When Ag5Al4 (space group C2/m) is calculated with r²SCAN, the spectral width of the hyperbolic regime is 0.00 eV and the average interband ε₂ between 800 and 2500 nm is 43.
We ran r²SCAN on Ca2CuAu2 (space group Immm, No. 71) and found that its spectral width of the hyperbolic regime is 0.00 eV and its average interband ε₂ between 800 and 2500 nm is 33.